r²SCAN gives In2AlGaB2N6 in P1, triclinic a volume of the unit cell of 133.8 Å³ and a number of formula units Z of 1.
GGA-PBEsol predicts that Zr4C2TeSe in P-6m2, hexagonal has a unit-cell volume of 134.3 Å³ and a number of formula units Z of 1.
optB86b-vdW predicts that SrScAg2Ga2 in P-3m1, trigonal has a cell volume V of 130.8 Å³ and a number of formula units Z of 1.
r²SCAN predicts that NbMn2Ni9 in P4/mmm has a conventional cell volume of 138.2 Å³ and a number of formula units Z of 1.